When a dilute P solute in cubic ScV2Al20 (#227) is calculated with r²SCAN (remark: it replaces Al), the E_sol at the solubility limit is 1.92 eV and the ΔV on adding the solute is -0.4 Å³ per solute atom.
When a dilute Al solute in rhombohedral SrAg4Sb2 (#166) is calculated with r²SCAN (remark: it replaces Ag), the E_sol at the solubility limit is 1.08 eV and the ΔV on adding the solute is -1.8 Å³ per solute atom.
We ran r2SCAN+rVV10 on a dilute Sc solute in tetragonal ordered InSb0.5As0.5 (#115) (remark: it replaces In) and found that its E_sol at the solubility limit is 1.53 eV and its ΔV on adding the solute is -0.3 Å³ per solute atom.
We ran r²SCAN on a dilute P solute in tetragonal lanthanum aluminum germanide (#109) (remark: it replaces Ge) and found that its E_sol at the solubility limit is 0.95 eV and its ΔV on adding the solute is -4.6 Å³ per solute atom.
We ran r²SCAN on a dilute As solute in monoclinic CoNi3Si4 (#11) (remark: it replaces Si) and found that its E_sol at the solubility limit is 0.46 eV and its ΔV on adding the solute is 3.5 Å³ per solute atom.
We ran r²SCAN on a dilute Ga solute in orthorhombic LaRh3Si2 (#74) (remark: it replaces Si) and found that its E_sol at the solubility limit is -0.12 eV and its ΔV on adding the solute is 3.0 Å³ per solute atom.
When a dilute Al solute in SrRuO3 (I4/mcm) is calculated with r²SCAN (remark: it replaces Ru), the E_sol at the solubility limit is 0.12 eV and the ΔV on adding the solute is -7.0 Å³ per solute atom.
We ran r²SCAN on a dilute Sc solute in cubic Ti7VN8 (#225) (remark: it replaces Ti) and found that its E_sol at the solubility limit is 0.10 eV and its ΔV on adding the solute is 2.8 Å³ per solute atom.